First-principles data

Calculations on ordered SrMg2.5Zn2.5 [#47] with DFT-r2SCAN yield a colour CIELAB (L*) of 87, a colour CIELAB (a*) of 1, a colour CIELAB (b*) of 3 and a colour CIELAB (C*) of 3. With DFT-r2SCAN, we obtain for SnCuNiSc [#216] a colour CIELAB (L*) of 75, a colour CIELAB (a*) of 6, a colour CIELAB (b*) of 6 and a colour CIELAB (C*) of 9. Calculations on Ga3Pt2La3 [#63] with DFT-r2SCAN yield a colour CIELAB (L*) of 76, a colour CIELAB (a*) of 5, a colour CIELAB (b*) of 12 and a colour CIELAB (C*) of 13. Calculations on PdMgTe [#216] with DFT-r2SCAN yield a colour CIELAB (L*) of 65, a colour CIELAB (a*) of 0.00, a colour CIELAB (b*) of -1 and a colour CIELAB (C*) of 1. With DFT-r2SCAN, we obtain for Ga4PtNiSc2 [#38] a colour CIELAB (L*) of 77, a colour CIELAB (a*) of 1, a colour CIELAB (b*) of 3 and a colour CIELAB (C*) of 3. Calculations on Ga2Cu5Ni [#123] with DFT-r2SCAN yield a colour CIELAB (L*) of 84, a colour CIELAB (a*) of 6, a colour CIELAB (b*) of 8 and a colour CIELAB (C*) of 9. Calculations on Zn3Pt2Ba3 [#63] with DFT-r2SCAN yield a colour CIELAB (L*) of 78, a colour CIELAB (a*) of 1, a colour CIELAB (b*) of 14 and a colour CIELAB (C*) of 14. Calculations on In4IrRh [#123] with DFT-r2SCAN yield a colour CIELAB (L*) of 66, a colour CIELAB (a*) of 4, a colour CIELAB (b*) of 5 and a colour CIELAB (C*) of 7. With DFT-r2SCAN, we obtain for Y5Si3C [#193] a colour CIELAB (L*) of 73, a colour CIELAB (a*) of -7, a colour CIELAB (b*) of 4 and a colour CIELAB (C*) of 8. Calculations on AuNi2Fe [#47] with DFT-r2SCAN yield a colour CIELAB (L*) of 85, a colour CIELAB (a*) of -1, a colour CIELAB (b*) of 3 and a colour CIELAB (C*) of 3. With DFT-r2SCAN, we obtain for WVN [#129] a colour CIELAB (L*) of 78, a colour CIELAB (a*) of -1, a colour CIELAB (b*) of -2 and a colour CIELAB (C*) of 2. Calculations on Sn5BiSe6 [#12] with r2SCAN+rVV10 yield a colour CIELAB (L*) of 85, a colour CIELAB (a*) of -4, a colour CIELAB (b*) of 0.00 and a colour CIELAB (C*) of 4. With DFT-r2SCAN, we obtain for Au4YSi2 [#65] a colour CIELAB (L*) of 78, a colour CIELAB (a*) of 0.00, a colour CIELAB (b*) of 3 and a colour CIELAB (C*) of 3. With DFT-r2SCAN, we obtain for BaAu2Ge2 [P4/nmm] a colour CIELAB (L*) of 76, a colour CIELAB (a*) of 1, a colour CIELAB (b*) of 4 and a colour CIELAB (C*) of 4. With DFT-r2SCAN, we obtain for In5AgBa6 [#65] a colour CIELAB (L*) of 82, a colour CIELAB (a*) of -1, a colour CIELAB (b*) of 3 and a colour CIELAB (C*) of 4. Calculations on CuIr3Y2 [#166] with DFT-r2SCAN yield a colour CIELAB (L*) of 79, a colour CIELAB (a*) of 2, a colour CIELAB (b*) of -4 and a colour CIELAB (C*) of 5. With DFT-r2SCAN, we obtain for Ba2Hg3Pd7O14 [C2/m] a colour CIELAB (L*) of 64, a colour CIELAB (a*) of 2, a colour CIELAB (b*) of 0.00 and a colour CIELAB (C*) of 2. With DFT-r2SCAN, we obtain for VNb2Ti2B6 [#65] a colour CIELAB (L*) of 74, a colour CIELAB (a*) of 3, a colour CIELAB (b*) of 2 and a colour CIELAB (C*) of 4. With DFT-r2SCAN, we obtain for Al2Au3Cu3 [#47] a colour CIELAB (L*) of 80, a colour CIELAB (a*) of 4, a colour CIELAB (b*) of 2 and a colour CIELAB (C*) of 5. With DFT-r2SCAN, we obtain for ordered Ta0.5Nb0.5Ir [#123] a colour CIELAB (L*) of 78, a colour CIELAB (a*) of -3, a colour CIELAB (b*) of -6 and a colour CIELAB (C*) of 7. With DFT-r2SCAN, we obtain for B2 silver(I) fluoride a colour CIELAB (L*) of 46, a colour CIELAB (a*) of 1, a colour CIELAB (b*) of -1 and a colour CIELAB (C*) of 2. Calculations on Al4PdBa [#63] with DFT-r2SCAN yield a colour CIELAB (L*) of 83, a colour CIELAB (a*) of 0.00, a colour CIELAB (b*) of 1 and a colour CIELAB (C*) of 1. Calculations on PtRb2I5 [#65] with r2SCAN+rVV10 yield a colour CIELAB (L*) of 52, a colour CIELAB (a*) of 0.00, a colour CIELAB (b*) of 20 and a colour CIELAB (C*) of 20. Calculations on Ga2Zn15Ca2 [#166] with DFT-r2SCAN yield a colour CIELAB (L*) of 87, a colour CIELAB (a*) of -1, a colour CIELAB (b*) of -2 and a colour CIELAB (C*) of 2.